Mg₂GeTeBr₄ (P3̄m1) was studied in r2SCAN+rVV10, where its unit cell volume (16 atoms) equals 437.3 Å³ and its volume per atom equals 27.33 Å³. Within r2SCAN, Sr₃Rh₃Cu₈ (Immm) is found to have a cell volume (28 atoms) of 518.0 Å³. Within r2SCAN, Pt₆GeSi₂ (P6̄) is found to have a volume of the unit cell (9 atoms) of 133.7 Å³. Within HSE06, HgZn3SSe3 (Cm) is found to have a unit cell volume of 379.7 Å³ and a number of formula units Z of 2. Within PET-OMat-S (machine-learned potential), B2 TiCo is found to have a volume of the conventional unit cell (2 atoms) of 26.52 Å³. Na2N2Cl (C2/m) was studied in LDA, where its cell volume V (Z = 2) equals 155.3 Å³ and its volume per atom equals 15.53 Å³. Within HSEsol, AuBe5-type ZrNi₅ (F4̄3m) is found to have a unit cell volume of 288.7 Å³, a number of atoms in the cell of 24 and a volume per atom of 12.03 Å³. Within PBE, Nb₂W₃ (Fmmm) is found to have a unit cell volume (20 atoms) of 335.7 Å³ and a volume per atom of 16.79 Å³. Within r2SCAN, LaNi₂ZnAl₄ (Immm) is found to have a unit-cell volume of 269.8 Å³, a number of formula units Z of 2 and a volume per atom of 16.86 Å³. Within r2SCAN+rVV10, W2Mo8Cr (C2/m) is found to have a volume of the unit cell of 335.2 Å³, a number of formula units Z of 2 and a volume per atom of 15.24 Å³. Within r2SCAN, La₂Pd₆BAs (R3̄m) is found to have a unit-cell volume (hexagonal axes) of 553.8 Å³ and a number of atoms in the cell of 30. Within rev-vdW-DF2, CdGaCl4 (P-1) is found to have a volume of the unit cell (12 atoms) of 324.5 Å³.